Computed values

[r2SCAN+rVV10] LiZnIn7Te8 (R3m): cell volume V (hexagonal axes, 51 atoms) = 1710 Å³
[r2SCAN meta-GGA] Ti2MnFeRuCu (P4/nmm): cell volume V = 811.2 Å³, number of formula units Z = 10, volume per atom = 13.52 Å³
[MACE-MPA-0 (machine-learned potential)] MnFeCoPd8 (Cm): cell volume V (22 atoms) = 324.6 Å³, volume per atom = 14.76 Å³
[DFT (PBEsol)] Ba4Y3BiO10 (P1): cell volume V = 360.1 Å³, number of formula units Z = 1